Simulation summary

Formula, Symmetry, Method, Remark, Result, observed
(NH4)2NaRh(NO2)6, Fm-3, DFT-r2SCAN, -, E above hull 185 meV/atom; energy of cohesion 3.79 eV/atom; calculated density 2.51 g cm⁻³, -
C17H13N3O, P-1, r2SCAN+rVV10, -, E above hull 252 meV/atom; energy of cohesion 5.25 eV/atom; calculated density 1.40 g cm⁻³, -
PbGa2Sb2O7, R32, DFT-r2SCAN, -, E above hull 48 meV/atom; energy of cohesion 4.41 eV/atom; calculated density 5.69 g cm⁻³; formation energy with SOC -1.588 eV/atom, -
SmPuN2Br, P2_1/m, DFT-r2SCAN, 4f levels left out, E above hull 1 meV/atom; calculated density 7.67 g cm⁻³; M_tot (excl. 4f) 0.00 μB per formula unit, -
K2InTiI6, P1, r2SCAN+U+rVV10, -, E above hull 70 meV/atom; calculated density 3.98 g cm⁻³; formation energy with SOC -1.086 eV/atom, -
magnesium cobalt manganese oxide MgCoMn3O8, C2/m, r2SCAN+U, -, E above hull 126 meV/atom; calculated density 4.45 g cm⁻³, -
lithium nickel bromide Li6NiBr8, Fm-3m, r2SCAN+U, -, E above hull 8 meV/atom; calculated density 3.79 g cm⁻³, -
LiFeP2O7, C2, r2SCAN+U, -, E above hull 0.0 meV/atom; calculated density 3.38 g cm⁻³, -
Pb3As2Te2S4, R-3m, r2SCAN+rVV10, -, E above hull 37 meV/atom; energy of cohesion 3.34 eV/atom; calculated density 6.72 g cm⁻³; formation energy with SOC -0.297 eV/atom, -
BaSnS2, P21/m, r2SCAN+rVV10, -, E above hull 97 meV/atom; energy of cohesion 4.39 eV/atom; calculated density 4.62 g cm⁻³; formation energy with SOC -1.428 eV/atom, "BaSnS2 (monoclinic, P21/c): density = 4.6298 g/cm³ (X-ray density)"
thallium calcium tantalum sulfide TlCaTaS4, P2_1/m, r2SCAN+rVV10, -, E above hull 70 meV/atom; energy of cohesion 4.93 eV/atom; calculated density 4.89 g cm⁻³; formation energy with SOC -1.298 eV/atom, -
BaIn6Br8, P-3, r2SCAN+rVV10, -, E above hull 73 meV/atom; energy of cohesion 3.03 eV/atom; calculated density 4.94 g cm⁻³, -
C7H17Cl2F3N2O4Pt, P-1, r2SCAN+rVV10, -, E above hull 245 meV/atom; energy of cohesion 4.12 eV/atom; calculated density 2.50 g cm⁻³; formation energy with SOC -0.618 eV/atom, -
calcium iridium fluoride CaIrF6, Fm-3m, DFT-r2SCAN, -, E above hull 14 meV/atom; energy of cohesion 4.44 eV/atom; calculated density 3.94 g cm⁻³; formation energy with SOC -2.659 eV/atom; atomization energy per atom with SOC 4.38 eV/atom, -
cesium iron plutonium chloride CsFePuCl6, C2, r2SCAN+U, -, E above hull 40 meV/atom; calculated density 3.41 g cm⁻³, -
lithium lead cerium selenide LiPbCeSe3, P2_1/m, r2SCAN+rVV10, -, E above hull 65 meV/atom; energy of cohesion 4.30 eV/atom; calculated density 6.12 g cm⁻³; formation energy with SOC -1.398 eV/atom, -